Calculations on layered LiRhO2 with r2SCAN yield a crystal density of 6.27 g/cc, an E_hull (compound itself excluded from the hull) of -15 meV per atom and a cohesion energy of 4.60 eV atom⁻¹.